Computed values

We ran HSE06+SOC on electrons in Cs2Se3 (space group Cmc21) and found that its peak relaxation-time-normalized power factor at room temperature is 5.7 ×10¹⁰ W/(m K² s), its peak relaxation-time-normalized power factor at 600 K is 15 ×10¹⁰ W/(m K² s) and its peak relaxation-time-normalized power factor at 900 K is 24 ×10¹⁰ W/(m K² s). When CV2 (space group P-3m1) is calculated with AM05 (remark: doubtful), the mean carrier speed at the Fermi energy is 2.087 10⁵ m/s. When HfNi2ZnAl4 (space group I4/mmm) is calculated with r²SCAN, the average Bader volume of Hf is 15.9 Å³, the average Bader volume of Ni is 20.1 Å³, the average Bader volume of Zn is 17.3 Å³ and the average Bader volume of Al is 10.0 Å³. We ran HSE06 on Rb4TlY3O8 (space group R-3m) and found that its computed energy gap including spin-orbit interaction is 2.89 eV. We ran r²SCAN on La3Zn9Ga2 (space group Immm) and found that its volume-normalised absorption cross-section of a small spherical particle in water over 400–700 nm is 16 μm²/μm³ and its volume-normalised absorption cross-section of a small spherical particle in water over 700–1350 nm is 4.2 μm²/μm³. We ran r²SCAN on Gd(SeO3)Cl (space group Pnma) (at T = 300 K) and found that its lattice thermal conductivity along the a axis is 0.93 W m-1 K-1, its phonon thermal conductivity along b is 2.9 W m-1 K-1 and its κ_ph ∥ c is 1.6 W m-1 K-1. When MgSc8S4 (space group I4/m) is calculated with r²SCAN, the principal component of the electric field gradient at the magnesium site is -0.29 ×10²¹ V/m², the electric field gradient asymmetry η at the magnesium nucleus is 0.00, the Mg quadrupolar coupling magnitude is 1.39 MHz, the highest zero-field quadrupole resonance frequency of the Mg nuclei is 0.416 MHz, the principal component of the electric field gradient at the sulfur site is 0.98 ×10²¹ V/m² and the electric field gradient asymmetry η at the sulfur nucleus is 0.32. When OsOF3 (space group P212121) is calculated with r²SCAN, the computed minimum direct energy gap is 0.81 eV and the computed energy gap including spin-orbit interaction is 0.68 eV. When Ca2MgMn2O8·2H2O (space group P-1) is calculated with r²SCAN+U, the total magnetic moment per atom is 0.00 Bohr magnetons per atom. We ran r²SCAN+U on Mn7F16 (space group R-3) and found that its ΔE to next VB (same spin) is 0.01 eV. When La2CdGe3 (space group Pnma) is calculated with r²SCAN, the shear modulus μ is 41 GPa and the E is 101 GPa. When antimony-121 Mössbauer spectra of indium antimonide (space group P42/mnm) is calculated with r²SCAN+rVV10, the chemical isomer shift of antimony with respect to InSb is 0.37 mm/s, the quadrupole coupling eQV_zz at the Sb site is -0.26 mm/s, the principal component of the electric field gradient at the antimony site is 0.59 ×10²¹ V/m² and the electric field gradient asymmetry η at the antimony nucleus is 0.14.